DFT results

InLaBa2Se4(10-1) surface (No. 10), terminated by a half-occupied layer of BaIn over Se, from the bulk band edges / HSE06 / surface ionization energy: 3.59 eV
Sn3HfS3Se5 (No. 156) / HSEsol / theoretical smallest direct gap: 1.481 eV
Zr on CdTe(110) / r²SCAN / interface energy: -0.04 J/m²
SrCu5 (F-43m) / optB88-vdW / lowest optical phonon at the zone centre (negative if imaginary): 60.78 cm⁻¹
TaScCa2O6 (No. 225) / QSGW / theoretical band gap: 6.30 eV
SrBa2PoO6 (No. 148) / r²SCAN / energy above hull: 0.0 meV/atom / cohesive energy: 4.84 eV/atom / density: 6.56 g/cm³ / formation energy with spin-orbit coupling: -2.259 eV/atom
Rb8I4Br3Cl (No. 166) / r2SCAN+rVV10 / rms displacement at 298 K (Rb, c): 0.182 Å / rms displacement at 298 K (Rb, perpendicular to c): 0.181 Å / rms displacement at 298 K (I, c): 0.181 Å / rms displacement at 298 K (I, perpendicular to c): 0.183 Å / rms displacement at 298 K (Br, c): 0.183 Å / rms displacement at 298 K (Br, perpendicular to c): 0.179 Å
Ga2NiSc8 (No. 12) / r²SCAN / quadrupole coupling size (Ga): 16.8 MHz / highest NQR line (Ga): 8.55 MHz
YBa2Sb2 (No. 72) / r2SCAN+rVV10 / mean Bader basin volume (Ba): 33.2 Å³ / mean Bader basin volume (Y): 20.4 Å³ / mean Bader basin volume (Sb): 58.6 Å³
SrCa2 (P4/nmm) / r²SCAN / absorption of a small sphere in water (400 to 700 nm): 84 μm²/μm³ / absorption of a small sphere in water (700 to 1350 nm): 6.6 μm²/μm³
FeReB4 (No. 51) / PBEsol / bulk modulus: 321 GPa
Bi3In4Mg2 (No. 2) / r2SCAN+rVV10 / shear modulus: 9.9 GPa / Young's modulus: 27.3 GPa / Poisson ratio: 0.38 / density: 7.54 g/cm³ / hydrostatic bulk modulus: 36.5 GPa / universal anisotropy index: 2.1